[MACE-MPA-0 (machine-learned potential)] Fe3Ta4 (P6/mmm): bulk modulus = 205 GPa
[r2SCAN meta-GGA] Pd2BaS4 (P21/m): bulk modulus = 52 GPa
[r2SCAN+U] Cr3AgO8 (C2/m): bulk modulus = 53 GPa
[r2SCAN+U] AuTaO4 (P-1): bulk modulus = 117 GPa
[r2SCAN+rVV10] C2H3N3O5SZn2 (Pnma): bulk modulus = 56 GPa
[r2SCAN meta-GGA] bertrandite Be4Si2O9H2: bulk modulus = 75 GPa; vs experiment: bulk modulus 70 GPa (bertrandite, single crystal, isothermal, static compression)
[r2SCAN+U] VTiO3 (R-3): bulk modulus = 190 GPa
[r2SCAN+rVV10] Cs6Li5AlAs2Te2Se2 (Pccm): bulk modulus = 21 GPa
[SevenNet-0 (machine-learned potential)] NbRuN2 (Pmc21): bulk modulus = 89 GPa
[PET-MAD-S 1.6 (machine-learned potential)] AlGa4In2Sb7 (R3m): bulk modulus = 46 GPa
[r2SCAN meta-GGA] copper(III) oxide (Fdd2): bulk modulus = 118 GPa
[r2SCAN meta-GGA] Ir2Y3La2 (C2/m): bulk modulus = 45 GPa
[PET-MAD-S 1.6 (machine-learned potential)] Cd3PbSe4 (Pm-3m): bulk modulus = 59 GPa
[r2SCAN meta-GGA] FeSi64 (P-43m): bulk modulus = 98 GPa
[SevenNet-l3i5 (machine-learned potential)] Mg5SSe3Te (R3m): bulk modulus = 43 GPa
[PET-OMAD-S (machine-learned potential)] Cd4MgSSe4 (R3m): bulk modulus = 52 GPa
[DFT (PBEsol)] Au2CaSe2 (P-3m1): bulk modulus = 51 GPa
[r2SCAN meta-GGA] cerium oxytelluride (I4/mmm): bulk modulus = 71 GPa
[r2SCAN meta-GGA] RhIr2Sn3 (P63/mmc): bulk modulus = 162 GPa
[r2SCAN meta-GGA] Hf2Ni2Zn (P4/mbm): bulk modulus = 151 GPa
[r2SCAN meta-GGA] Mo2Nb3Hf (P4/mmm): bulk modulus = 179 GPa
[r2SCAN+rVV10] In2TlI3 (Cmcm): bulk modulus = 18 GPa
[SevenNet-0 (machine-learned potential)] VNbN2 (Pmm2): bulk modulus = 305 GPa
[r2SCAN+U] Mn2Ti3SnP6O24 (R3): bulk modulus = 138 GPa